Calculated properties

| Compound | Symmetry | Theory | Remark | Result |
|---|---|---|---|---|
| Y2Mn3NiSi4 | P-4m2, No. 115 | PBEsol | another spin order may be lower | total moment μ_tot 3.35 μB per formula unit |
| Ba3CuVO6 | C2/c, No. 15 | PBE+U | another spin order may be lower | total spin moment 2.00 μB/formula unit |
| EuPtSn2Si | I4mm, No. 107 | PBEsol | another spin order may be lower | net magnetic moment 6.87 μB/formula unit |
| NiPt | P-6m2 | PBE | - | total spin moment per formula unit 1.07 μB |
| Fe4O3F5 | Imm2, No. 44 | r2SCAN+U | - | total magnetic moment 1.00 μB per formula unit |
| MnVB6 | Cm | TPSS | another spin order may be lower | magnetic moment per formula unit 0.94 μB |
| NiMn2O6 | P4_2/mnm, No. 136 | r2SCAN+U | - | net moment 0.00 μB/formula unit |
| ScZr2Ni9 | P6_3/mmc, No. 194 | r²SCAN | - | total moment μ_tot 0.00 μB per formula unit |
| MnSnTaS6 | P3m1, No. 156 | HSE06 | another spin order may be lower | net moment per formula unit 3.09 μB |
| CaReO4 | Pbcn | r²SCAN | - | total spin moment 1.00 μB per formula unit |
| CaFe2TiO6 | R3, No. 146 | PBEsol | - | magnetic moment 0.00 μB/formula unit |
| monoclinic SrNb2O6 | - | r²SCAN | - | total magnetic moment 0.00 μB/formula unit |
| PbBi3Te6 | R-3m, No. 166 | r2SCAN+rVV10 | - | magnetic moment per formula unit 0.00 μB |
| MgMn2Ni4Al | P4/mmm, No. 123 | r²SCAN | - | magnetic moment 10.04 μB/formula unit |
| Ti3CrCo6Si2 | P3m1, No. 156 | r²SCAN | - | net moment 6.58 μB/formula unit |
| Mn3CP | Cmcm, No. 63 | r2SCAN+rVV10 | - | magnetic moment per formula unit 0.00 μB |